Q: What does r²SCAN give for FeCoRuAl in F-43m?
A: The slope of ln(magnetic moment) vs. ln(volume) is 0.63 and the inverse volume compressibility is 205 GPa.

Q: What does r²SCAN give for CaMgAg in C2/m?
A: The Ca 3d projected DOS at the Fermi level (states/eV per Ca atom) is 0.57 and the Ag 4d projected DOS at the Fermi level (states/eV per Ag atom) is 0.028.

Q: What does r²SCAN give for BaScBS4 in P21/m (remark: elastically unstable)?
A: The elastic tensor component C44 is 27.5 GPa, the elastic tensor component C55 is 26.8 GPa, the elastic tensor component C66 is -20.9 GPa, the elastic tensor component C15 is -22.4 GPa, the elastic tensor component C25 is 0.6 GPa and the elastic tensor component C35 is 0.7 GPa.

Task: estimate the r2SCAN+U result for TiTa3O6 in R-3 (300 K).
Answer: lattice thermal conductivity κL 11 W/(m·K), κL (isotopically pure) 11 W/(m·K), phonon thermal conductivity for a grain size of 100 nm 5.0 W/(m·K), phonon thermal diffusivity Dph 4.5 mm²/s, volumetric heat capacity at constant volume 2.46 MJ/(m³ K) and heat-capacity-weighted anharmonic phonon linewidth as a percentage of frequency 1.0

Q: What does r²SCAN give for NdBi2O4Cl in P4/mmm (at 600 K)?
A: The lattice thermal conductivity κL of an individual 100 nm crystallite along the a axis is 3.3 W/(m·K), the lattice thermal conductivity along the b axis within a single 100 nm grain is 3.3 W/(m·K) and the intragranular κ_lat along the c axis (grain size 100 nm) is 0.57 W/(m·K).

Task: estimate the PET-MAD-S 1.6 (machine-learned potential) result for V4ReCu3As4 in I4mm.
Answer: bulk modulus K 149 GPa

Q: What does r²SCAN give for La3Zn2 in I4/mmm?
A: The G-modulus is 23.8 GPa, the E is 59.3 GPa, the negative ratio of transverse to axial strain is 0.24, the D_calc is 6.34 g/cc, the inverse volume compressibility is 38.0 GPa and the Ranganathan–Ostoja-Starzewski anisotropy index is 0.63.

Task: estimate the r²SCAN result for Li2Sc(HPO4)(PO4) in P21.
Answer: magnetic moment per atom 0.00 μB per atom

Q: What does r2SCAN+rVV10 give for Sr3BiP in P21/c?
A: The Sr–P nearest-neighbor distance is 2.98 Å and the Sr–Bi nearest-neighbor distance is 3.36 Å.

Q: What does r2SCAN+rVV10 give for Li2TlReCl8 in P-1?
A: The CBM effective mass is 1.40 m₀.

Task: estimate the r2SCAN+SOC result for holes in GeIrTe in P21/c (remark: The undoped crystal's own electrons and holes change the coefficient by 10 μV/K or more up to 10¹⁸ per cm³ at 900 K, and the second set's often at heavier doping and lower temperature too. Those values hang on the gap, and on giving electrons and holes the same relaxation time. r2SCAN usually makes a gap too narrow. HSE06 gives these bands a gap of 1.32 eV).
Answer: thermopower S with 1e+18 carriers/cm³ at 300 K 505 uV/K, thermopower S with 1e+19 carriers/cm³ at 300 K 313 uV/K, thermopower S with 1e+20 carriers/cm³ at 300 K 154 uV/K and thermopower S with 1e+21 carriers/cm³ at 300 K 58 uV/K

Task: estimate the r2SCAN+rVV10 result for CaAg2F12 in P-4m2.
Answer: number of electrons in occupied 4d states per Ag atom 8.3, occupied Ag 4d band centre relative to the VBM -5.42 eV, number of electrons in occupied 2p states per F atom 5.5 and occupied F 2p band centre relative to the VBM -1.69 eV

Q: What does r2SCAN and r2SCAN+rVV10 give for MoO2Br2 in Cc?
A: The electronic dielectric constant is 5.32, the ionic permittivity is 2.12, the index of refraction is 2.31, the optical anisotropy Δn is 0.264, the reflectivity below the band gap is 0.156 and the αe is 15.8 Å³ per formula unit.

Task: estimate the r2SCAN+rVV10 with HSE06 band edges result for Pnma Sr2Si(001) on Pnnm InS(100).
Answer: valence band offset of Sr2Si with respect to InS 1.34 eV and conduction band offset of Sr2Si with respect to InS 0.25 eV

Task: estimate the r²SCAN result for Y6PdPtZn4 in Pmmm (superlattice, 1/1 stacking).
Answer: cell volume per atom 22.1 Å3/atom

Task: estimate the PBEsol+SOC result for Na4Co7O16 in P21.
Answer: magnetic moment per atom 0.41 μB per atom

Q: What does r2SCAN with HSE06 band edges give for Cl on O's site in Zn2Ti3O8 in P4332 (site 24e at 0.11 0.14 0.39) (remark: further charges may be stable)?
A: The number of unpaired electrons (q = +1) is 0.00 and the number of unpaired electrons (q = 0) is 1.

Task: estimate the r2SCAN+U result for K3Mg2MnF9 in P-3m1.
Answer: principal EFG component Vzz at the Mg site 0.057 ×10²¹ V/m², electric field gradient asymmetry η at the magnesium nucleus 0.00, absolute value of eQV_zz/h at the magnesium nucleus 0.275 MHz, highest Mg NQR frequency 0.082 MHz, principal EFG component Vzz at the Mn site -0.41 ×10²¹ V/m² and electric field gradient asymmetry η at the manganese nucleus 0.00

Task: estimate the HSE06+SOC result for a Mg0.625Cd0.375Se/GaAs0.125P0.0625Sb0.8125 heterostructure, strained to Mg0.625Cd0.375Se (110).
Answer: valence band offset of Mg0.625Cd0.375Se with respect to GaAs0.125P0.0625Sb0.8125 -1.997 eV, theoretical energy gap of Mg0.625Cd0.375Se 2.579 eV and theoretical energy gap of GaAs0.125P0.0625Sb0.8125 0.607 eV

Task: estimate the r²SCAN result for CsReF6 in R-3.
Answer: theoretical energy gap 0.49 eV

Q: What does r²SCAN give for AgCuCr4Se8 in F-43m?
A: The Ag-projected mean phonon frequency is 108 1/cm, the Cu-projected mean phonon frequency is 131 1/cm, the Cr-projected mean phonon frequency is 203 1/cm and the Se-projected mean phonon frequency is 154 1/cm.

Task: estimate the PBE0 result for the Ca_Al-Sc_Al associate in AlN.
Answer: binding energy of the complex for (Ca_Al-Sc_Al) (q = +1) from Ca_Al (q = +1) + Sc_Al (q = 0) (positive if bound) -0.02 eV, binding energy of the complex for (Ca_Al-Sc_Al) (q = 0) from Ca_Al (q = 0) + Sc_Al (q = 0) (positive if bound) -0.02 eV and binding energy of the complex for (Ca_Al-Sc_Al) (q = -1) from Ca_Al (q = -1) + Sc_Al (q = 0) (positive if bound) 0.00 eV

Task: estimate the r2SCAN+rVV10 result for Ba2Nb5O9 (001) [P4/mmm] with a Na (100) [Im-3m] overlayer.
Answer: work of separation 1.31 J/m2, minimum interfacial distance 2.45 Å and contact potential across the interface -0.439 eV

Q: What does r²SCAN give for Mg2Pt2Zn3 in C2/m?
A: The electronic density of states at the Fermi level N(EF) is 0.34 per eV per atom.